Calculated properties

| compound | space group | method | colour CIELAB (L*) | colour CIELAB (a*) | colour CIELAB (b*) | colour CIELAB (C*) |
|---|---|---|---|---|---|---|
| Ti4Ni3Pd | R-3m | r²SCAN | 71 | 0.00 | -8 | 8 |
| hexagonal Hf₄ZnAlC₂ | P-6m2 | r²SCAN | 70 | 8 | 3 | 8 |